DFT results

When B4 MgSe is calculated with HSE, the unit cell volume (4 atoms) is 105.1 Å³.
When δ-WN is calculated with RPBE, the volume of the conventional unit cell is 20.94 Å³, the number of formula units Z is 1 and the volume per atom is 10.47 Å³.
When PtInS4 (P-3) is calculated with r²SCAN+rVV10, the volume of the unit cell (Z = 12) is 1640 Å³.
We ran r²SCAN+rVV10 on W2B3 (R-3m) and found that its volume of the conventional unit cell (hexagonal axes) is 152.1 Å³ and its number of atoms in the cell is 15.
When Cs2Au4SbP (I-4m2) is calculated with HSE, the volume of the conventional unit cell is 667.2 Å³ and the number of formula units Z is 2.
We ran GGA-PBE on SnC2 (P-3m1) and found that its unit cell volume (6 atoms) is 80.34 Å³.
We ran r²SCAN+U on CaTiTa(PO4)3 (R3c) and found that its unit-cell volume (hexagonal axes) is 1449 Å³ and its number of atoms in the cell is 108.
When AgIn5 (Cmmm) is calculated with r²SCAN, the unit-cell volume is 291.8 Å³ and the number of atoms in the cell is 12.
When LaCu2InO4 (P-3m1) is calculated with OFR2, the conventional cell volume (8 atoms) is 127.0 Å³.
When C14H24Ge2 (C2/m) is calculated with r²SCAN+rVV10, the unit cell volume is 776.2 Å³ and the number of atoms in the cell is 80.
We ran r²SCAN+rVV10 on Co2TaS3 (P21/m) and found that its unit cell volume (12 atoms) is 209.9 Å³.
We ran r²SCAN on LaThB4C2 (Pbam) and found that its volume of the unit cell (32 atoms) is 389.1 Å³ and its volume per atom is 12.16 Å³.
We ran PET-MAD-S 1.6 (machine-learned potential) on Cu3TaTe4 (P-43m) and found that its unit cell volume is 211.7 Å³ and its number of formula units Z is 1.
We ran MACE-MPA-0 (machine-learned potential) on Ir4GeSi (P4/mmm) and found that its conventional cell volume is 93.70 Å³ and its number of formula units Z is 1.
We ran HSE on LuZnGaO4 (P4122) and found that its volume of the unit cell is 331.8 Å³ and its number of atoms in the cell is 28.
When Sr2MnS4 (I4/mmm) is calculated with GGA-PBEsol, the unit cell volume is 303.8 Å³ and the number of formula units Z is 2.
When Ba2CaTeO6 (Fm-3m) is calculated with HSE, the unit-cell volume (Z = 4) is 593.2 Å³ and the volume per atom is 14.83 Å³.
When HfAu2Zn (Fm-3m) is calculated with GGA-PBEsol, the cell volume V (16 atoms) is 274.3 Å³.
We ran LDA on In2SbN (P-4m2) and found that its unit cell volume is 93.74 Å³ and its number of formula units Z is 1.
When Sn3Si2CGe4 (Imm2) is calculated with GFN1-xTB (tight binding), the unit cell volume is 446.4 Å³ and the number of formula units Z is 2.
When K9Pb (P-6m2) is calculated with r²SCAN, the volume of the conventional unit cell is 1436 Å³ and the number of formula units Z is 2.
We ran HSE on Mg8SeSTe6 (Pm) and found that its conventional cell volume is 498.6 Å³ and its number of atoms in the cell is 16.
We ran r²SCAN on Sc6Se2S3 (C2/m) and found that its volume of the unit cell (Z = 2) is 435.8 Å³ and its volume per atom is 19.81 Å³.
We ran MACE-MPA-0 (machine-learned potential) on SrSnS2 (P21/m) and found that its unit-cell volume is 216.8 Å³ and its number of formula units Z is 2.